Computed values

We ran r2SCAN+rVV10 on RbNaS (space group P4/nmm) and found that its theoretical density is 2.86 g/cm^3, its signed distance to the hull of all other phases (positive above) is -48 meV per atom and its cohesive energy (E_coh) is 2.98 eV/atom.

When BaCO3 (space group R3m) is calculated with DFT (r2SCAN), the hole conductivity effective mass (directional harmonic mean) is 2.627 m_0.

We ran DFT (PBEsol) on Heusler HfNi2Al (space group Fm-3m) and found that its D(E) averaged from about 0.2 eV below to about 0.2 eV above EF is 0.706 states/eV per atom, its avg. Fermi velocity vF is 3.826 10⁵ m/s, its modulus of rigidity (Hill average) is 52.71 GPa, its Young's modulus (Voigt–Reuss–Hill average) is 143.7 GPa, its single-crystal elastic constant C11 is 237.4 GPa and its single-crystal elastic constant C12 is 143.0 GPa.

When BaMnF4 (space group Cmc2_1) is calculated with r2SCAN+rVV10, the net spin moment is 0.0 Bohr magnetons per atom.

We ran DFT (r2SCAN) on NaMgPd3Tl (space group P-6m2) and found that its formation enthalpy is -0.3 eV/atom.

We ran DFT (r2SCAN) on Li2Pd2O3 (space group Immm) and found that its net spin moment is 0.0 Bohr magnetons per atom.

We ran DFT (r2SCAN) on MnNb4N5 (space group Pmm2) and found that its maximum magnetic moment on an individual atom is 3.85 Bohr magnetons, its saturation magnetization is 0.00 T, its Fermi-level spin polarization magnitude is 0.0 % and its lowest energy among non-FM spin configurations, referenced to FM is -32 meV per magnetic atom.

We ran PBEsol with the coupling to phonons on ScBe (space group Pm-3m) and found that its linear specific heat coefficient is 6.15 mJ/(mol K²).

When neutral bismuth on the thallium site (Bi(Tl)) in TlBiS2 (space group R-3m) (biaxially strained by +1.5% in the (0001) plane, cell of 28 atoms) is calculated with DFT (PBE), the computed max. energy gap near EF is 0.565 eV and the computed energy gap between occupied and unoccupied states is 0.000 eV. When undoped TlBiS2 (R-3m) is measured, the band gap is 0.4 eV.

When Cs2CeCl6 (space group Fm-3m) is calculated with r2SCAN+rVV10, the net spin moment is 0.0 Bohr magnetons per atom.

When NaLi5Sb2 (space group P3m1) is calculated with DFT (PBE), the hole conductivity effective mass (directional harmonic mean) is 0.414 m_0, the modulus of rigidity (Hill average) is 19.84 GPa, the Young's modulus (Voigt–Reuss–Hill average) is 47.60 GPa, the maximum zone-centre vibrational frequency of the computational cell is 376.1 1/cm, the energy relative to the composition-weighted average of Na3Sb and Li3Sb in their P63/mmc forms is 17.03 meV per atom and the Voigt-Reuss-Hill Poisson ratio ν_VRH is 0.200.

When Co2TeO6 (space group P-31m) is calculated with r2SCAN+U, the volume is 9 Å³ per atom.

When B2 TiRu (space group Pm-3m) is calculated with DFT (PBEsol), the theoretical density is 8.749 g/cm^3, the mean nearest-neighbour distance is 2.638 angstrom, the unit-cell parameter a is 3.046 angstrom and the mean distance between the titanium site and the 8 closest atoms is 2.638 angstrom. Experimentally, TiRu (Pm-3m) has a = 3.06 Å (CsCl type).

We ran r2SCAN, averaged at 300 K on PbHfO3 (space group R3c) and found that its avg. mh* is 1.04 m_0.

We ran DFT (r2SCAN) on ZrLi (space group Pm-3m) and found that its ρ(300 K) is 41 micro-ohm cm.

When cubic ScN (-1.2% (001) biaxial strain) is calculated with DFT (r2SCAN), the computed energy gap is 0.3 eV. When unstrained ScN (Fm-3m) is measured, the band gap is 0.9 eV.

When cubic AlAs is calculated with DFT (PBEsol), the unit-cell parameter a is 5.682 angstrom, the theoretical density is 3.690 g/cm^3 and the mean nearest-neighbour distance is 2.460 angstrom. In the lab, it shows a = 5.662 Å and a density of 3.729 g/cm³ (300 K).

When Hf4NiCu (space group I422) is calculated with DFT (r2SCAN), the volume is 18 Å³ per atom.

We ran PET-OMAD, quasi-harmonic to first order (on a structure that the potential relaxed and DFT didn't) on K2CdSnS4 (space group P2/m) and found that its MLIP-predicted CLTE at T = 300 K, averaged over the three axes is 19.3 ppm/K and its average Grüneisen parameter at 300 K from a machine-learning potential is 1.54.

When TbRu2P2 (space group I4/mmm) is calculated with DFT (PBEsol), the direction-averaged CLTE (PBEsol, full QHA, T = 300 K) is 8.9 ppm/K and the fraction of the positive thermal expansion canceled by negative-Grüneisen modes at 300 K (PBEsol) is 0.0 %.

We ran r2SCANh on Hf2SnO6 (space group P2_1/c) and found that its volume is 12 Å³ per atom.

We ran DFT (r2SCAN) on Y3InAlN5 (space group Cm) and found that its hole conductivity effective mass (directional harmonic mean) is 1.038 m_0.

When CaCu6O8 (space group Pm-3) is calculated with DFT (r2SCAN), the formation enthalpy is -1.0 eV/atom.

We ran hybrid DFT (HSE06) on AlO(OH) (space group R3m) and found that its computed energy gap is 7.9 eV.